Simulation summary

| crystal | symmetry | system | functional | remark | result |
|---|---|---|---|---|---|
| MnInAlTe4 | I-4 | - | r²SCAN+rVV10 | - | centroid of the Mn-projected phonon DOS 155 1/cm; centroid of the In-projected phonon DOS 116 1/cm; centroid of the Al-projected phonon DOS 277 1/cm; centroid of the Te-projected phonon DOS 100 1/cm |
| La2AuZnSi2 | P-6m2 | - | PBEsol | - | average volume per atom 22 Å3/atom |
| HZO(101) [P$\bar{1}$] [baddeleyite (-101)] grown on red lead (100) [Pbam] | - | - | r²SCAN+rVV10 | - | work per unit area to separate the interface into two free surfaces 1.28 J m-2; shortest distance across the interface 2.01 Å; interface dipole -0.04 eV |
| Fe$_{4}$Pd$_{15}$Bi intermetallic | P4/mmm | - | r²SCAN + spin-orbit coupling | - | magnetocrystalline anisotropy coefficient -1.10 MJ/m³; magnetic anisotropy energy (MAE) -0.51 meV per magnetic atom; spin magnetization 0.70 T |
| Pd9Cu2Au | P4/mmm | - | r²SCAN + spin-orbit coupling | - | magnetocrystalline anisotropy coefficient -0.0053 MJ/m³; magnetic anisotropy energy (MAE) -0.0007 meV per magnetic atom; spin magnetization 0.08 T |
| γ-P$_{3}$N$_{5}$ | Imm2 | at p = 16 GPa | HSE06+BSE | - | exciton binding energy (lowest direct state) 0.453 eV; refractive index at λ = 589 nm from the Bethe–Salpeter equation 2.334 |
| Cs$_{3}$LiTi$_{7}$O$_{16}$ (cesium lithium titanium oxide) | P1 | titanium on the lithium site | r²SCAN with HSE06 band edges | further charges may be stable | photoluminescence linewidth at room temperature for recombination of a valence-band hole with the defect in charge state +2 0.68 eV |
| ZrHfAs$_{2}$Se$_{2}$ | Imm2 | - | HSE06 | - | calculated VBM–CBM gap 0.0 eV |
| MgSnF$_{6}$ (magnesium tin fluoride) | Fm$\bar{3}$m | - | r2SCAN | - | E$_{form}$ -3.2 eV atom⁻¹ |
| Eu$_{3}$Ga$_{5}$ intermetallic | Cmcm | - | r2SCAN | - | maximum magnetic moment on an individual atom 6.87 Bohr magnetons; μ$_{0M}$ 0.00 T; absolute value of the spin polarization at E$_{F}$ 0.00 %; energy gain of the FM state over the most stable alternative spin configuration -7 meV per magnetic atom |
| Ag$_{5}$Zn$_{2}$Ga$_{5}$ intermetallic | C2/m | - | r2SCAN | - | electron occupation of the 4d subshell per silver atom 9.8; DOS-weighted average of E − E$_{F}$ over occupied Ag 4d states -5.28 eV; electron occupation of the 3d subshell per zinc atom 10; DOS-weighted average of E − E$_{F}$ over occupied Zn 3d states -7.69 eV; electron occupation of the 4s subshell per gallium atom 1.4; DOS-weighted average of E − E$_{F}$ over occupied Ga 4s states -6.18 eV |
| AlWO$_{4}$ (aluminum tungsten oxide) | P$\bar{1}$ | - | r²SCAN+U | - | E$_{form}$ -2.6 eV atom⁻¹ |
| BaPt$_{2}$Zn$_{9}$ intermetallic | I4$_{1}$/amd | (210) surface | r2SCAN | - | work function 3.6 eV |
| BaAg$_{2}$IrF$_{8}$ (barium silver iridium fluoride) | P2/m | - | r2SCAN | - | hull distance 67 meV per atom; cohesive energy per atom 3.96 eV atom⁻¹; density 6.16 g/cm³; formation energy with SOC -2.155 eV atom⁻¹ |
| HgCd$_{7}$Te$_{8}$ (mercury cadmium telluride) | F$\bar{4}$3m | tellurium self-interstitial | HSE06 | - | zero-phonon line (ZPL) for electron capture at q = +1 0.97 eV; relaxation energy for electron capture in charge state +1 0.18 eV; average phonon energy ⟨ħω⟩ for electron trapping at a defect of charge +1 15 meV; HR factor S, lower limit (e⁻ capture, charge state +1) 12.5; classical electron capture barrier ΔE$_{b}$ (initial charge +1) 0.86 eV; emission peak energy for radiative electron capture in charge state +1 0.79 eV |
| Sc$_{8}$CAs$_{3}$Se$_{3}$ | R$\bar{3}$m | - | r2SCAN | - | electric field gradient V$_{zz}$ at Se 1.86 ×10²¹ V/m²; asymmetry parameter of the electric field gradient at Se 0.98 |
| ZrMo$_{5}$C$_{6}$ (zirconium molybdenum carbide) | P4/mmm | - | HSE06 | - | calculated VBM–CBM gap 0.0 eV |
| Sr4Nb3O10 | I4/mmm | - | r2SCAN | - | rms electron velocity at the Fermi level 5.24 10⁵ m/s; plasma frequency for light polarized along a 4.24 eV; ω$_{p}$,b 4.24 eV; intraband plasma frequency for c-axis polarisation 1.42 eV |
| MoTa$_{3}$Si$_{2}$C$_{2}$ | P3m1 | - | PBEsol | - | electronic DOS in a window of about ±0.2 eV centered on the Fermi energy 0.341 states/eV per atom; G$_{H}$ 119.0 GPa; Hill-averaged Young's modulus 306.6 GPa; elastic stiffness constant C$_{11}$ 343.4 GPa; elastic stiffness constant C$_{12}$ 163.1 GPa; elastic stiffness constant C$_{13}$ 204.3 GPa |
| Sb$_{5}$O$_{10}$P | P2$_{1}$2$_{1}$2$_{1}$ | - | r2SCAN | - | electron band mass 2.60 m_e |
| Cd2TeSe | P3m1 | - | r²SCAN+rVV10 | - | hull distance 21 meV per atom; cohesive energy per atom 2.57 eV atom⁻¹; density 5.70 g/cm³; formation energy with SOC -0.596 eV atom⁻¹ |
| MgInSi (magnesium indium silicide) | P2$_{1}$/m | - | r2SCAN | - | E$_{form}$ 0.0 eV atom⁻¹ |
| TiMoSiC3 | P3m1 | B substituting for C (site 1 of 6), 1 in 18 | r2SCAN | - | lattice parameter a 3.267 Å; c-axis lattice parameter 15.84 Å; mean dopant–neighbour distance over the 4 closest atoms 2.043 Å; relative variation of the volume per atom 0.848 % |
| Ni$_{8}$SiP$_{2}$ | Immm | - | r2SCAN | - | electric field gradient V$_{zz}$ at Si 2.16 ×10²¹ V/m²; asymmetry parameter of the electric field gradient at Si 0.19; electric field gradient V$_{zz}$ at P -1.35 ×10²¹ V/m²; asymmetry parameter of the electric field gradient at P 0.74 |